First-principles data

Calculations on holes in Ba3Sb2P [P-62m] with r²SCAN with spin–orbit coupling (remark: The undoped crystal's own electrons and holes change the coefficient by 10 μV/K or more up to 10¹⁹ per cm³ at 600 K and up to 10²⁰ at 900 K, and the second set's often at heavier doping and lower temperature too. Those values, of which some even have their sign reversed, hang on the gap, and on giving electrons and holes the same relaxation time. r2SCAN usually makes a gap too narrow. HSE06 gives these bands a gap of 0.62 eV) yield a (PF/τ)_max (300 K) of 3.2 ×10¹⁰ W/(m K² s), a (PF/τ)_max (600 K) of 7.5 ×10¹⁰ W/(m K² s) and a (PF/τ)_max (900 K) of 10 ×10¹⁰ W/(m K² s).

Calculations on holes in BiInO3 [Pnma] with r²SCAN with spin–orbit coupling yield a (PF/τ)_max (300 K) of 12 ×10¹⁰ W/(m K² s), a (PF/τ)_max (600 K) of 24 ×10¹⁰ W/(m K² s) and a (PF/τ)_max (900 K) of 29 ×10¹⁰ W/(m K² s).

With r²SCAN with spin–orbit coupling, we obtain for holes in La3YZr4O14 [R-3m] a (PF/τ)_max (300 K) of 26 ×10¹⁰ W/(m K² s), a (PF/τ)_max (600 K) of 30 ×10¹⁰ W/(m K² s) and a (PF/τ)_max (900 K) of 28 ×10¹⁰ W/(m K² s).

With r²SCAN with spin–orbit coupling, we obtain for holes in Cs2PdAs2 [Cmcm] (remark: The undoped crystal's own electrons and holes change the coefficient by 10 μV/K or more up to 10¹⁹ per cm³ at 900 K, and the second set's often at heavier doping and lower temperature too. Those values hang on the gap, and on giving electrons and holes the same relaxation time. r2SCAN usually makes a gap too narrow. HSE06 gives these bands a gap of 1.40 eV) a (PF/τ)_max (300 K) of 18 ×10¹⁰ W/(m K² s), a (PF/τ)_max (600 K) of 31 ×10¹⁰ W/(m K² s) and a (PF/τ)_max (900 K) of 34 ×10¹⁰ W/(m K² s).